- IrBrF2 (space group C2/m): r2SCAN+rVV10 conduction-band mass along the layers 1.3 m_e, electron density-of-states effective mass 2.1 m_e, Nc at 300 K 7.6e+19 cm⁻³, energy of the next conduction band above the lowest one 0.13 eV, mh* 3.5 m_e, hole effective mass parallel to the layers 3.7 m_e
- TiS₂I₂ (space group C2/m, monoclinic): r2SCAN+rVV10 conduction-band mass along the layers 2.8 m_e, electron density-of-states effective mass 4.4 m_e, Nc at 300 K 2.3e+20 cm⁻³, energy of the next conduction band above the lowest one 0.94 eV, mh* 2.1 m_e, hole effective mass parallel to the layers 2.5 m_e
- Sr(H2SO4)(HSO4)2 (space group P-1): r2SCAN+rVV10 conduction-band mass along the layers 0.55 m_e, electron density-of-states effective mass 0.55 m_e, Nc at 300 K 1e+19 cm⁻³, energy of the next conduction band above the lowest one 1.35 eV, hole effective mass parallel to the layers 37 m_e, valence-band density-of-states effective mass 18 m_e
- CaThBr₆ (space group Pmma, orthorhombic): r2SCAN+rVV10 conduction-band mass along the layers 15 m_e, electron density-of-states effective mass 10 m_e, Nc at 300 K 8.4e+20 cm⁻³, energy of the next conduction band above the lowest one 0.00 eV, mh* 1.5 m_e, hole effective mass parallel to the layers 1.0 m_e
- LiI2Br (space group P1): r2SCAN+rVV10 conduction-band mass along the layers 4.7 m_e, electron density-of-states effective mass 6.5 m_e, Nc at 300 K 4.2e+20 cm⁻³, energy of the next conduction band above the lowest one 0.47 eV, mh* 1.6 m_e, hole effective mass parallel to the layers 1.1 m_e
- Tl₂CN₂ (space group P-1, triclinic): r2SCAN+rVV10 conduction-band mass along the layers 0.60 m_e, electron density-of-states effective mass 1.2 m_e, Nc at 300 K 3.2e+19 cm⁻³, energy of the next conduction band above the lowest one 0.24 eV, mh* 0.72 m_e, hole effective mass parallel to the layers 0.70 m_e
- YUS₄ (space group C2/m, monoclinic): r2SCAN+rVV10 conduction-band mass along the layers 10 m_e, electron density-of-states effective mass 8.3 m_e, Nc at 300 K 6e+20 cm⁻³, ΔE to next CB (same spin) 0.00 eV, valence-band density-of-states effective mass 23 m_e, effective density of states in the valence band at 300 K 2.7e+21 cm⁻³
- AgV2F12 (space group P-1): r2SCAN+rVV10 conduction-band mass along the layers 30 m_e, electron density-of-states effective mass 16 m_e, Nc at 300 K 1.6e+21 cm⁻³, ΔE to next CB (same spin) 0.90 eV, ΔE from CBM to opposite-spin CBM 0.91 eV, mh* 44 m_e
- Na(H₂SeO₃)(HSeO₃) (space group Pc, monoclinic): r2SCAN conduction-band mass along the layers 1.8 m_e, electron density-of-states effective mass 4.9 m_e, Nc at 300 K 2.7e+20 cm⁻³, energy of the next conduction band above the lowest one 0.00 eV, mh* 7.6 m_e, hole effective mass parallel to the layers 6.6 m_e
- GaSb₃Se₆ (space group Cmc2₁, orthorhombic): r2SCAN+rVV10 conduction-band mass along the layers 0.72 m_e, electron density-of-states effective mass 1.5 m_e, Nc at 300 K 4.4e+19 cm⁻³, energy of the next conduction band above the lowest one 0.18 eV, mh* 1.1 m_e, hole effective mass parallel to the layers 0.86 m_e
- C9H4MnN2O4 (space group P21/c): r2SCAN+rVV10 conduction-band mass along the layers 7.0 m_e, electron density-of-states effective mass 8.2 m_e, Nc at 300 K 5.9e+20 cm⁻³, ΔE to next CB (same spin) 0.00 eV, valence-band density-of-states effective mass 25 m_e, effective density of states in the valence band at 300 K 3.1e+21 cm⁻³
- YPSe3S (space group P-1): r2SCAN+rVV10 conduction-band mass along the layers 0.61 m_e, electron density-of-states effective mass 1.6 m_e, Nc at 300 K 5.2e+19 cm⁻³, energy of the next conduction band above the lowest one 0.60 eV, mh* 2.1 m_e, hole effective mass parallel to the layers 1.9 m_e
- Mg₃In₂Cl₈ (space group C2/m, monoclinic): r2SCAN+rVV10 conduction-band mass along the layers 1.9 m_e, electron density-of-states effective mass 4.9 m_e, Nc at 300 K 2.7e+20 cm⁻³, energy of the next conduction band above the lowest one 0.02 eV, mh* 1.2 m_e, hole effective mass parallel to the layers 2.9 m_e
- CaCdBr₄ (space group C2/m, monoclinic): r2SCAN+rVV10 conduction-band mass along the layers 0.34 m_e, electron density-of-states effective mass 0.38 m_e, Nc at 300 K 5.9e+18 cm⁻³, energy of the next conduction band above the lowest one 1.82 eV, mh* 2.3 m_e, hole effective mass parallel to the layers 5.1 m_e
- C₇H₁₄AgF₃O₃S₄Si (space group P2₁, monoclinic): r2SCAN+rVV10 conduction-band mass along the layers 4.9 m_e, electron density-of-states effective mass 6.0 m_e, Nc at 300 K 3.7e+20 cm⁻³, energy of the next conduction band above the lowest one 0.02 eV, mh* 3.7 m_e, hole effective mass parallel to the layers 2.4 m_e
- Ni₂MnBr₆ (space group C2/m, monoclinic): r2SCAN+U+rVV10 conduction-band mass along the layers 3.4 m_e, electron density-of-states effective mass 9.1 m_e, Nc at 300 K 6.9e+20 cm⁻³, ΔE to next CB (same spin) 0.00 eV, mh* 1.6 m_e, hole effective mass parallel to the layers 1.0 m_e
- VTc₂O₉ (space group Cmc2₁, orthorhombic): r2SCAN+rVV10 conduction-band mass along the layers 1.6 m_e, electron density-of-states effective mass 3.0 m_e, Nc at 300 K 1.3e+20 cm⁻³, ΔE to next CB (same spin) 0.01 eV, mh* 19 m_e, hole effective mass parallel to the layers 13 m_e
- RaSn₂O₂(OH)₂ (space group P2₁/m, monoclinic): r2SCAN+rVV10 conduction-band mass along the layers 0.78 m_e, electron density-of-states effective mass 1.4 m_e, Nc at 300 K 4.1e+19 cm⁻³, energy of the next conduction band above the lowest one 0.00 eV, mh* 2.0 m_e, hole effective mass parallel to the layers 1.5 m_e